Computed values

r²SCAN+rVV10 predicts that Sc₅S₂ (space group C2/c) has a unit cell volume of 562.0 Å³ and a number of atoms in the cell of 28. DFT (PBEsol) predicts that monoclinic GaAlO₃ has a unit cell volume of 201.5 Å³ and a number of formula units Z of 4. rVV10 gives HRhS₂ (space group Pmn2₁) a unit cell volume of 130.3 Å³ and a number of atoms in the cell of 8. CHGNet 0.3.0 (machine-learned potential) gives Cu a unit cell volume (4 atoms) of 47.32 Å³. DFT (PBE) gives perovskite-type Mn₄C (space group Pm-3m) (remark: doubtful) a unit cell volume of 53.68 Å³ and a number of formula units Z of 1. r2SCAN meta-GGA gives YHSe (space group P6₃/mmc) a unit cell volume of 100.4 Å³ and a number of formula units Z of 2. DFT (PBEsol) gives TaP₂ (space group P6/mmm) a unit cell volume of 42.97 Å³ and a number of formula units Z of 1. HISS gives PbSe₂ (space group Pa-3) a unit cell volume (12 atoms) of 374.0 Å³.